formula & symmetry & system & functional & result & observed \\
\hline
TmIn3 & Pm-3m & (111) surface, 5.3 Å film & LDA & electronic density of states near the Fermi level (within about 0.2 eV) 2.432 states/eV per atom; near-E$_{F}$ spin polarization -73.03 %; largest atomic spin magnetic moment 1.370 μ_B & - \\
Y3PSb2 & I4/mmm & - & LDA & electronic density of states near the Fermi level (within about 0.2 eV) 0.140 states/eV per atom & - \\
Zr$_{2}$Sn & No. 194 & - & BEEF-vdW & electronic density of states near the Fermi level (within about 0.2 eV) 0.438 states/eV per atom & - \\
Co$_{4}$Al$_{3}$Si & No. 123 & pressure: 5 GPa & HSE06 & electronic density of states near the Fermi level (within about 0.2 eV) 0.134 states/eV per atom; near-E$_{F}$ spin polarization 28.87 %; largest atomic spin magnetic moment 0.973 μ_B & - \\
La$_{4}$Pt$_{3}$Au & No. 25 & - & BEEF-vdW & electronic density of states near the Fermi level (within about 0.2 eV) 0.835 states/eV per atom & - \\
Ru$_{2}$Co$_{3}$ & - & slab cut parallel to the (100) plane, roughly 11 Å in thickness, a {211} face of the cubic parent, outermost ruthenium substituted with silver & HSE06 & electronic density of states near the Fermi level (within about 0.2 eV) 0.340 states/eV per atom; near-E$_{F}$ spin polarization -23.31 %; largest atomic spin magnetic moment 2.237 μ_B & - \\
HfTaSeTe$_{3}$ & No. 6 & +1% equibiaxial strain in (001) & r2SCAN & electronic density of states near the Fermi level (within about 0.2 eV) 0.450 states/eV per atom & - \\
MnPd$_{2}$In & No. 225 & pressure: 5 GPa & LDA & electronic density of states near the Fermi level (within about 0.2 eV) 0.484 states/eV per atom; mean Fermi speed 6.410 10⁵ m/s; near-E$_{F}$ spin polarization -25.03 %; largest atomic spin magnetic moment 3.736 μ_B & MnPd2In (cubic, Fm-3m) at ambient pressure: ordered moment = 4.3 μB (for Mn, 4.2 K) \\